Computed values

PW91 gives rhombohedral La2Au4AgAl (R-3m, rhombohedral) a unit-cell volume (hexagonal axes) of 531.1 Å³ and a number of formula units Z of 3.

DFT (PBE) gives tetragonal Np3Zr3Ru4Pb2 (P4/mmm, tetragonal) a volume of the unit cell of 251.8 Å³, a number of atoms in the cell of 12 and a volume per atom of 20.98 Å³.

r2SCAN+rVV10 gives Rb2TeSe (Pmmn) a unit cell volume of 352.6 Å³ and a number of formula units Z of 2.

DFT (PBEsol) predicts that monoclinic La5B2O2N4 (C2/m, monoclinic) has a cell volume V of 384.3 Å³ and a number of atoms in the cell of 26.

r2SCAN meta-GGA gives monoclinic Ba2NiGe2P5 (C2/m, monoclinic) a unit cell volume (40 atoms) of 945.2 Å³.

DFT (PBE) predicts that tetragonal GaAlP2 (P-4m2, tetragonal) has a volume of the unit cell of 166.9 Å³, a number of formula units Z of 2 and a volume per atom of 20.86 Å³.

rev-vdW-DF2 predicts that ZrSSe (P3m1) has a unit cell volume of 72.04 Å³ and a number of formula units Z of 1.

r2SCAN+rVV10 gives tetragonal gallium vanadate (I4_1md, tetragonal) a cell volume V of 234.2 Å³ and a number of formula units Z of 4.